DFT results

According to r2SCAN, Cr6US8 (R-3) has a largest spin moment within a sphere of 2.88 μB. According to r2SCAN+U+rVV10, CsMn2InBr6 (C2/c) has a largest spin moment within a sphere of 4.39 μB and a best other order less best altermagnet of -0.4 meV per magnetic atom. According to r2SCAN+rVV10, Gd2SnI2 (P-3m1) has a largest spin moment within a sphere of 7.10 μB. At the r2SCAN+rVV10 level, Rb2TcBr5Cl (I4mm) shows a largest spin moment within a sphere of 2.08 μB. At the r2SCAN level, Zr5VSb2 (I4/mcm) shows a largest spin moment within a sphere of 1.00 μB. According to r2SCAN, Ti2CoIn (P4/mmm) has a largest spin moment within a sphere of 1.69 μB. At the r2SCAN level, MgV2Pd9 (P4/mmm) shows a largest spin moment within a sphere of 1.64 μB. According to r2SCAN+U, Mn2NbV3(PO4)6 (P1) has a largest spin moment within a sphere of 4.33 μB.